DFT results

formula; symmetry; case; method; remark; result
ZnTe0.756S0.244; F-43m, cubic; random mixed crystal; HSE06 hybrid DFT; -; calculated band gap 2.16 eV
MgGa2Se2S2; R-3m, rhombohedral; point defect S_Se, growth conditions giving the lowest defect formation energy; r²SCAN+rVV10 with HSE06 band edges; further charges may be stable; formation energy with Fermi level at valence band top (charge 0) 0.06 eV
TaPtS5; Cmcm, orthorhombic; hole carriers; HSE06 + SOC; -; "Seebeck coefficient at 300 K (doping 1e+18 per cm³) 1 μV/K; Seebeck coefficient at 300 K (doping 1e+19 per cm³) 1 μV/K; Seebeck coefficient at 300 K (doping 1e+20 per cm³) 3 μV/K"
BaSbO3; R3, rhombohedral; -; HSE06 hybrid DFT; -; "density 5.956 g/cm³; mean distance to the nearest neighbour 2.137 Å; lattice constant a 5.917 Å; lattice constant c 16.94 Å; mean distance from the Sb site to its 6 nearest neighbours 2.170 Å"
V2Ga; Cmcm, orthorhombic; -; r2SCAN meta-GGA; metallic, and in good metals electrons carry most of the heat; "bulk over shear modulus 1.80; longitudinal sound speed 6.00 km/s; transverse sound speed 3.39 km/s; mean sound speed 3.77 km/s; Debye temperature 469 K; minimum lattice thermal conductivity 1.2 W/(m K)"
Ag3AsS4; Pmn21; (100) surface, 15.5 Å film; r2SCAN meta-GGA; -; calculated smallest direct gap 1.326 eV
Tl3Mn2Br3Cl4; Immm; -; r²SCAN+U+rVV10 shifted to the HSE06 gap; -; "refractive index at long wavelengths 2.02; electronic permittivity 4.08; refractive index at 589 nm 2.08; birefringence at long wavelengths 0.034; birefringence at 589 nm 0.039; Abbe number 23"
Mg6GeO8; Fm-3m, cubic; point defect F_O, 24e site (0.23, 0, 0); HSE06 hybrid DFT; -; "transition level above valence band (+1/-1) 5.24 eV; transition level below conduction band (+1/-1) 0.94 eV"